| crystal | symmetry | functional | result |
|---|---|---|---|
| AlB₃Sb₄ | #215 | DFT-PBE | unit cell volume 169.6 Å³; number of formula units Z 1; volume per atom 21.20 Å³ |
| BaSn2O3 | Cmcm | vdW-DF2 | unit cell volume (Z = 4) 548.2 Å³ |